DFT results

With r2SCAN+U, we obtain for YVO3 (Imma) an electron mass (along a) of 2.4 m_e, an electron mass (along b) of 5.8 m_e and an electron mass (along c) of 8.2 m_e. Calculations on GdTaC2 (R-3m) with r²SCAN yield a volume of 13 Å³/atom. With r2SCAN+rVV10, we obtain for NiTaS5(010) (No. 63) (terminated by S over 4 S) a cleavage energy of 21.6 meV/Å² and a tensile surface stress averaged over directions of 0.1 N/m. Calculations on HfSc3C2Se2 (No. 156) with r²SCAN yield an electrons per atom (filled shells, Sc 3d) of 1.8, a band centre from the Fermi level (filled shells, Sc 3d) of -3.09 eV, an electrons per atom (filled shells, Hf 5d) of 2.8, an electrons per atom (filled shells, C 2p) of 3.5, a band centre from the Fermi level (filled shells, C 2p) of -2.63 eV and an electrons per atom (filled shells, Se 4p) of 4.7. Calculations on TaTiC2 (No. 166) with PBEsol+SOC yield a plasma energy of 6.2 eV, a root mean square Fermi speed of 0.72 ×10⁶ m/s, a coupling weighted logarithmic mean phonon energy of 36 meV, a coupling weighted root mean square phonon energy of 50 meV, a lambda times mean square phonon energy of 1200 meV² and a phonon energy below which half of lambda lies of 36 meV. With r2SCAN+U, we obtain for SnMnNi2O6 (No. 146) an isochoric specific heat at 298 K of 0.482 J/(g K). With r²SCAN, we obtain for PdZrSc4 (No. 123) an interband ε2 (0.5 eV) of 67, an interband ε2 (0.75 eV) of 65, an interband ε2 (1 eV) of 33, an interband ε2 (1.25 eV) of 26, an interband ε2 (1.5 eV) of 19 and an interband ε2 (2 eV) of 14. With r²SCAN, we obtain for Al5In2As6Sb (No. 160) a lattice constant a of 4.137 Å, a lattice constant c of 71.47 Å, a density of 4.401 g/cm³ and a mean distance to the nearest neighbour of 2.503 Å.